Within DFT-r2SCAN, tetragonal Mn₂Pd₉Bi (P4/mmm) (remark: the magnetic order is undecided) is found to have a largest atomic moment of 4.19 μB, a magnetisation of 0.61 T, a size of the spin polarisation at Fermi level of 20 % and a lead of parallel spins over the best other order of 2 meV per magnetic atom.
Within DFT-r2SCAN, hexagonal Y₂CoP (P6₃/mmc) is found to have a largest atomic moment of 0.61 μB, a magnetisation of 0.00 T, a size of the spin polarisation at Fermi level of 0.00 % and a lead of parallel spins over the best other order of -24.6 meV per magnetic atom.